formula; space group; case; functional; remark; lattice thermal conductivity within one 100 nm grain (a) [W/(m K)]; lattice thermal conductivity within one 100 nm grain (b) [W/(m K)]; lattice thermal conductivity within one 100 nm grain (c) [W/(m K)]
PtSeS; P3m1, trigonal; temp. 600 K; r2SCAN+rVV10; -; 22; 22; 1.0
Ba₃Sr₃As₄P₂; P6̄2m, hexagonal; temp. 300 K; r2SCAN+rVV10; -; 1.8; 1.8; 2.2
Fe₆Ga₅; C2/m, monoclinic; temp. 300 K; r²SCAN; "metallic, and in good metals electrons carry most of the heat; the lattice part leaves out scattering by electrons, so may be too high"; 2.1; 1.8; 1.8
InAlCr₂O₆; R3, rhombohedral; temp. 300 K; r2SCAN+U; -; 7.4; 7.4; 7.6
La₂MgZrO₆; P2₁/c, monoclinic; temp. 600 K; r²SCAN; -; 1.8; 1.6; 1.8
Ca3SiO5; P63mc; at 600 K; r²SCAN; -; 1.8; 1.8; 1.9
SrCaCuO3; C2/m; at 600 K; r²SCAN; -; 2.7; 3.4; 2.2
NdPO₄; P6₂22, hexagonal; temp. 600 K; r²SCAN; -; 1.7; 1.7; 3.0
Sc₂CF₂; P3̄m1, trigonal; temp. 300 K; r2SCAN+rVV10; -; 10; 10; 4.1
Li₂BaSiO₄; P6₃cm, hexagonal; temp. 300 K; r²SCAN; -; 1.2; 1.2; 0.94
SrSnS₃; Pnma, orthorhombic; temp. 600 K; r²SCAN; -; 0.80; 1.6; 0.84